Calculations on B1 CdO with DFT-r2SCAN yield a ΔE_f of -1.26 eV per atom. When it is measured, the formation enthalpy is -258.2 kJ/mol (monteponite). Calculations on PuPaRbO6 (space group Imma, #74) with DFT-r2SCAN yield a ΔE_f of -2.99 eV per atom.